Simulation summary

Q: What does DFT-PBEsol give for Sr5Sb2PO12 (space group P-1)?
A: The cell volume V is 274.2 Å³ and the number of atoms in the cell is 20.

Task: estimate the DFT (r2SCAN) result for Sr2AuIn (space group P4/mmm).
Answer: cell volume V 122.0 Å³ and number of formula units Z 1

Q: What does DFT-PBE give for BaSr2Ru3O9 (space group Cmmm)?
A: The cell volume V is 381.6 Å³ and the number of atoms in the cell is 30.

Q: What does hybrid DFT (HSE06) give for Sn2CdBi2 (space group I4/mmm)?
A: The cell volume V is 300.8 Å³, the number of atoms in the cell is 10 and the volume per atom is 30.08 Å³.

Q: What does DFT (r2SCAN) give for YSc4 (space group I4/m)?
A: The cell volume V (10 atoms) is 265.7 Å³.

Q: What does DFT (r2SCAN) give for Sc2Rh5B2As (space group P4/mbm)?
A: The cell volume V is 265.0 Å³ and the number of formula units Z is 2.

Task: estimate the DFT (r2SCAN) result for LiTcO3 (space group Pm-3m).
Answer: cell volume V (5 atoms) 55.40 Å³

Q: What does EAM (force field) give for AuAg2 (space group I4/mmm)?
A: The cell volume V is 103.3 Å³ and the number of atoms in the cell is 6.